formula, space group, theory, result
silver aluminium selenide (AgAlSe2), R-3m, r2SCAN, volume of the unit cell (hexagonal axes) 278.1 Å³; number of atoms in the cell 12
ordered Mg0.25Cd0.5Hg0.25Se, I-42m, PBEsol, volume of the unit cell 444.3 Å³; number of atoms in the cell 16
TbGa3, P63/mmc, r2SCAN, volume of the unit cell 153.3 Å³; number of atoms in the cell 8
Ta4SnC2Se, P-6m2, PBEsol, volume of the unit cell (8 atoms) 118.9 Å³